First-principles data

| crystal | symmetry | method | CIELAB lightness L* | a* (CIELAB colour) | b* value | chroma C* |
|---|---|---|---|---|---|---|
| LaIr4In | F-43m | r2SCAN | 86 | -2 | 9 | 9 |